Calculated properties

P63/mmc Hf(0001) on I4/mcm CoSn2(100) was studied in r2SCAN+rVV10, where its work of separation equals 2.53 J/m², its shortest distance across equals 2.85 Å and its contact potential equals 0.247 eV.

Within DFT (LDA), NiSr2P [Amm2] is found to have an energy of formation of -0.66 eV/atom.

Within r2SCAN with spin–orbit coupling, GaPtV2 [P4/mmm] is found to have an orbital moments (spins along c, V) of -0.019 μB and an orbital moments (spins along a, V) of -0.020 μB.

V2IBr5 [P1] was studied in DFT-HSE06, where its computed band gap equals 2.24 eV.

CsCl-type CeHg [Pm-3m] was studied in DFT-r2SCAN, where its cohesive energy equals 2.61 eV/atom and its density equals 9.87 g/cm³.

Within DFT-HSE06, SrIn2S4 (strontium indium sulfide) [Cccm] is found to have a computed least direct gap of 3.30 eV.

RuFeScSi2 [I-4m2] was studied in DFT-r2SCAN, where its colour CIELAB (L*) equals 77, its colour CIELAB (a*) equals -2, its colour CIELAB (b*) equals 4 and its colour CIELAB (C*) equals 4.

Within DFT-r2SCAN, CdLiKO2 [C2/m] is found to have a hole mass (along b) of 0.95 m_e, a hole mass (at 7° from a) of 6.9 m_e and a hole mass (at 7° from the normal to the ab plane) of 16 m_e.

blue gold (In2Au) (+0.75% [110] uniaxial strain) was studied in SOGGA11, where its lowest optical phonon at the zone centre (negative if imaginary) equals 119.4 cm⁻¹.

Measurements on unstrained Cu2ZnGeSe4 (phase not stated) find a band gap of 1.63 eV (direct). Within HISS+SOC, stannite-type CZGSe (+3% axial strain along [110] at fixed cross-section) is found to have a computed band gap of 1.18 eV.

TbRbO2 [R-3m] was studied in DFT-r2SCAN, where its distance to the next valence band equals 0.00 eV.

Pd4Cu [I4/mmm] was studied in DFT-r2SCAN, where its field gradient Vzz (Cu) equals -0.40 ×10²¹ V/m², its field gradient's asymmetry (Cu) equals 0.00, its quadrupole coupling size (Cu) equals 2.13 MHz and its highest NQR line (Cu) equals 1.07 MHz.

Cu4Pd5Ni [P4/mmm] was studied in DFT-r2SCAN, where its states at the Fermi level per eV per atom of its element (Ni 3d) equals 1.26, its states at the Fermi level per eV per atom of its element (Pd 4d) equals 0.31 and its states at the Fermi level per eV per atom of its element (Cu 3d) equals 0.22.

Within MACE-MPA-0 (machine-learned potential), CuCe2O4 [I4/mmm] is found to have a lowest optical phonon at the zone centre (negative if imaginary) of 67.16 cm⁻¹.

Within DFT-r2SCAN, V8FeNi7Cu8 [Pm] is found to have a largest atomic moment of 2.12 μB, a magnetisation of 0.00 T, a size of the spin polarisation at Fermi level of 0.00 % and a lead of parallel spins over the best other order of -14 meV per magnetic atom.

Within DFT-r2SCAN, GaHg2AgSe2S2 [P1] is found to have a density of 6.542 g/cm³, a mean distance to the nearest neighbour of 2.428 Å, a lattice constant a of 7.081 Å, a lattice constant b of 7.123 Å, a lattice constant c of 8.429 Å and a mean distance from the Ga site to its 4 nearest neighbours of 2.358 Å.